Calculated properties

r²SCAN+rVV10 gives BrCs2I5Tc [I4mm] a net moment of 0.00 μB/atom. r2SCAN meta-GGA gives Ba2La3Si7 [Cmcm] a net moment of 0.00 μB/atom.